PdZrF6 (space group R-3), at 300 K
functional: r2SCAN meta-GGA
intragranular κ_lat along the a axis (grain size 100 nm): 2.4 W/m·K
κL along b in a single 100 nm grain: 2.4 W/m·K
lattice thermal conductivity along the c axis within a single 100 nm grain: 3.3 W/m·K

Bi3InMo2O12 (space group C2/c), at 300 K
functional: r2SCAN meta-GGA
intragranular κ_lat along the a axis (grain size 100 nm): 1.2 W/m·K
κL along b in a single 100 nm grain: 0.94 W/m·K
lattice thermal conductivity along the c axis within a single 100 nm grain: 1.7 W/m·K